{"compound": "wurtzite CdTe", "space_group": "P63mc", "method": "Stillinger-Weber (force field)", "cell volume [Å³]": 137.7, "number of atoms in the cell": 4, "volume per atom [Å³]": 34.43}
{"compound": "La₈Co₂In₃", "space_group": "Pmn2₁, No. 31", "method": "r2SCAN meta-GGA", "cell volume [Å³]": 765.7, "number of formula units Z": 2}